Calculated properties

PBEsol+DMFT gives Co3Cu (space group Imm2) a largest persistent d-electron local moment in the paramagnet of 0.806 μB, a largest instantaneous d-shell magnetic moment of 1.602 μB and a quasiparticle mass enhancement factor m*/m_b of 2.248.
PBEsol+DMFT gives FeCo2GaC (space group P4/mmm) a largest persistent d-electron local moment in the paramagnet of 0.747 μB, a largest instantaneous d-shell magnetic moment of 1.880 μB and a quasiparticle mass enhancement factor m*/m_b of 1.936.
PBEsol+DMFT predicts that TiWMoCo (space group Imm2) (+1% [010] uniaxial strain, lateral dimensions fixed) has a largest persistent d-electron local moment in the paramagnet of 0.496 μB, a largest instantaneous d-shell magnetic moment of 1.731 μB and a quasiparticle mass enhancement factor m*/m_b of 1.438.
PBEsol+DMFT gives C14H12CoN2O10 (space group P-1) (at 4 GPa) a largest persistent d-electron local moment in the paramagnet of 2.826 μB and a largest instantaneous d-shell magnetic moment of 2.860 μB.
PBEsol+DMFT gives Co5Ni2Al7 (space group P-1) a largest persistent d-electron local moment in the paramagnet of 0.281 μB and a largest instantaneous d-shell magnetic moment of 1.336 μB.
PBEsol+DMFT gives V3CoN2 (space group P6_3/mmc) a largest persistent d-electron local moment in the paramagnet of 0.450 μB, a largest instantaneous d-shell magnetic moment of 1.825 μB and a quasiparticle mass enhancement factor m*/m_b of 1.589.
PBEsol+DMFT predicts that SrCaFeN2 (space group C2/m) (-2.25% uniaxial strain along [100]) has a largest persistent d-electron local moment in the paramagnet of 3.091 μB and a largest instantaneous d-shell magnetic moment of 3.263 μB.
PBEsol+DMFT predicts that CoNiAl2 (space group Cm) has a largest persistent d-electron local moment in the paramagnet of 0.146 μB, a largest instantaneous d-shell magnetic moment of 1.350 μB and a quasiparticle mass enhancement factor m*/m_b of 1.304.
PBEsol+DMFT gives the (001) surface of WTiO4 (space group P21) (5.1 Å film) a largest persistent d-electron local moment in the paramagnet of 0.000 μB and a largest instantaneous d-shell magnetic moment of 1.255 μB.
PBEsol+DMFT predicts that Pt2NiSi2 (space group P3m1) has a largest persistent d-electron local moment in the paramagnet of 0.216 μB, a largest instantaneous d-shell magnetic moment of 1.039 μB and a quasiparticle mass enhancement factor m*/m_b of 1.394.
PBEsol+DMFT predicts that NiAuSn (space group I4/mmm) has a largest persistent d-electron local moment in the paramagnet of 0.119 μB, a largest instantaneous d-shell magnetic moment of 0.968 μB and a quasiparticle mass enhancement factor m*/m_b of 1.367.
PBEsol+DMFT predicts that MnAu8Cu2 (space group C2/m) (under biaxial strain of -1.5% in the (100) plane) has a largest persistent d-electron local moment in the paramagnet of 3.819 μB and a largest instantaneous d-shell magnetic moment of 3.908 μB.
PBEsol+DMFT gives NiCu2 (space group I4/mmm) a largest persistent d-electron local moment in the paramagnet of 0.210 μB, a largest instantaneous d-shell magnetic moment of 0.988 μB and a quasiparticle mass enhancement factor m*/m_b of 1.661.
PBEsol+DMFT gives the point defect Ta_Sc in wolframite-type ScNbO4 (space group P2/c) (sublattice concentration 1/4) a largest persistent d-electron local moment in the paramagnet of 0.847 μB and a largest instantaneous d-shell magnetic moment of 1.498 μB.
PBEsol+DMFT predicts that BaSr2RhO5 (space group Immm) has a largest persistent d-electron local moment in the paramagnet of 0.432 μB, a largest instantaneous d-shell magnetic moment of 1.378 μB and a quasiparticle mass enhancement factor m*/m_b of 1.463.
PBEsol+DMFT predicts that Cd2WNbN4 (space group P-6m2) has a largest persistent d-electron local moment in the paramagnet of 0.269 μB, a largest instantaneous d-shell magnetic moment of 1.572 μB and a quasiparticle mass enhancement factor m*/m_b of 1.194.
PBEsol+DMFT gives Nb substituting for Ti (next to 2 Co, 4 Cu and 8 Ti) in Ti2CoCu (space group P4mm) (1 in 16) a largest persistent d-electron local moment in the paramagnet of 0.497 μB and a largest instantaneous d-shell magnetic moment of 1.784 μB.
PBEsol+DMFT gives TiTaB3 (space group Cmcm) a largest persistent d-electron local moment in the paramagnet of 0.033 μB, a largest instantaneous d-shell magnetic moment of 1.550 μB and a quasiparticle mass enhancement factor m*/m_b of 1.041.
PBEsol+DMFT gives the FePt2(11-20) surface (space group P6_3/mmc) (t_film = 8.6 Å) a largest persistent d-electron local moment in the paramagnet of 2.976 μB and a largest instantaneous d-shell magnetic moment of 3.090 μB.
PBEsol+DMFT gives RuIr2 (space group I4/mmm) a largest persistent d-electron local moment in the paramagnet of 0.102 μB, a largest instantaneous d-shell magnetic moment of 1.583 μB and a quasiparticle mass enhancement factor m*/m_b of 1.072.
PBEsol+DMFT predicts that Mo3W (space group Fm-3m) has a largest persistent d-electron local moment in the paramagnet of 0.091 μB, a largest instantaneous d-shell magnetic moment of 1.746 μB and a quasiparticle mass enhancement factor m*/m_b of 1.076.
PBEsol+DMFT gives Nb4FeP (space group P4/mcc) a largest persistent d-electron local moment in the paramagnet of 0.250 μB and a largest instantaneous d-shell magnetic moment of 1.790 μB.
PBEsol+DMFT gives CoPd4Ga5 (space group P4/mmm) a largest persistent d-electron local moment in the paramagnet of 0.349 μB, a largest instantaneous d-shell magnetic moment of 1.371 μB and a quasiparticle mass enhancement factor m*/m_b of 1.273.
PBEsol+DMFT gives Co3AlGa2 (space group P-3m1) a largest persistent d-electron local moment in the paramagnet of 0.190 μB, a largest instantaneous d-shell magnetic moment of 1.357 μB and a quasiparticle mass enhancement factor m*/m_b of 1.454.